Simulation summary

r2SCAN gives MgZn3W4S16 [C2] a unit cell volume of 1052 Å³, a number of atoms in the cell of 48 and a volume per atom of 21.92 Å³.
PBE+D3(BJ) gives tungsten(IV) sulfide [P6_3/mmc] a unit cell volume of 104.4 Å³ and a number of formula units Z of 2.
r2SCAN gives Ga2MoO5 [C2/m] a unit cell volume (96 atoms) of 1139 Å³.
r2SCAN gives Zr5PdSb3 [P6_3/mcm] a unit cell volume of 381.4 Å³ and a number of formula units Z of 2.
r2SCAN gives NbPd6Bi [P4/mmm] a unit cell volume of 130.7 Å³, a number of formula units Z of 1 and a volume per atom of 16.34 Å³.
r2SCAN predicts that Sr2PtAg [R3m] has a unit cell volume (hexagonal axes, 12 atoms) of 422.6 Å³.
HSE06 predicts that KRb3Pd2H4 [Amm2] has a unit cell volume (20 atoms) of 471.9 Å³.
r²SCAN+rVV10 predicts that GeTaTe6 [C2/m] has a unit cell volume (32 atoms) of 935.0 Å³.